DFT results

[r²SCAN+rVV10] Rb4VSe4 (space group P42/nmc, #137): magnetic Curie temperature = 2.8 K, mean-field transition temperature T_MF = 3.7 K, paramagnetic Curie–Weiss temperature = 3.7 K, energy width of the spin-wave spectrum = 3.8 meV, spin-wave stiffness = 18 meV Å², exchange stiffness constant = 0.02 pJ/m
[DFT-r2SCAN] Na3MnCr3Se8 (space group R-3m, #166): magnetic Curie temperature = 78 K, mean-field transition temperature T_MF = 275 K, paramagnetic Curie–Weiss temperature = 271 K, energy width of the spin-wave spectrum = 100 meV, spin-wave stiffness = 19 meV Å², exchange stiffness constant = 0.27 pJ/m
[r²SCAN+U] LiAgMn2Cl6 (space group R3, #146): magnetic Curie temperature = 68 K, mean-field transition temperature T_MF = 95 K, paramagnetic Curie–Weiss temperature = -102 K, energy width of the spin-wave spectrum = 10 meV
[DFT-r2SCAN] Mn2ZrS4 (space group P4122, #91): magnetic Curie temperature = 179 K, mean-field transition temperature T_MF = 293 K, paramagnetic Curie–Weiss temperature = -429 K, energy width of the spin-wave spectrum = 33 meV
[DFT-r2SCAN] Na2CrVSe4 (space group P2/m, #10): magnetic Curie temperature = 111 K, mean-field transition temperature T_MF = 203 K, paramagnetic Curie–Weiss temperature = 188 K, energy width of the spin-wave spectrum = 76 meV, spin-wave stiffness = 58 meV Å², exchange stiffness constant = 0.70 pJ/m
[r²SCAN+U] SrMo(BO3)2 (space group R-3, #148): magnetic Curie temperature = 17 K, mean-field transition temperature T_MF = 26 K, paramagnetic Curie–Weiss temperature = 26 K, energy width of the spin-wave spectrum = 10 meV, spin-wave stiffness = 21 meV Å², exchange stiffness constant = 0.14 pJ/m
[r²SCAN+U] BaNi2F6 (space group P-31m): magnetic Curie temperature = 0.56 K, mean-field transition temperature T_MF = 2.1 K, paramagnetic Curie–Weiss temperature = 2.1 K, energy width of the spin-wave spectrum = 1.3 meV
[DFT-r2SCAN] Sc3ZnIn3 (space group C2/m, #12): magnetic Curie temperature = 103 K, mean-field transition temperature T_MF = 274 K, paramagnetic Curie–Weiss temperature = 274 K, energy width of the spin-wave spectrum = 311 meV
[r²SCAN+rVV10] MgRu2O8 (space group P1, #1): magnetic Curie temperature = 47 K, mean-field transition temperature T_MF = 64 K, paramagnetic Curie–Weiss temperature = 64 K, energy width of the spin-wave spectrum = 28 meV, spin-wave stiffness = 95 meV Å², exchange stiffness constant = 0.43 pJ/m
[DFT-r2SCAN] Ti6Fe5Ir (space group Immm, #71): magnetic Curie temperature = 607 K, mean-field transition temperature T_MF = 719 K, paramagnetic Curie–Weiss temperature = 716 K
[DFT-r2SCAN] ZrCo2Pt (space group P4/mmm, #123): magnetic Curie temperature = 430 K, mean-field transition temperature T_MF = 672 K, paramagnetic Curie–Weiss temperature = 672 K, energy width of the spin-wave spectrum = 685 meV
[r²SCAN+U] LiBaVF6 (space group C2, #5): magnetic Curie temperature = 0.32 K, mean-field transition temperature T_MF = 0.40 K, paramagnetic Curie–Weiss temperature = 0.40 K, energy width of the spin-wave spectrum = 0.17 meV, spin-wave stiffness = 0.64 meV Å², exchange stiffness constant = 0.00 pJ/m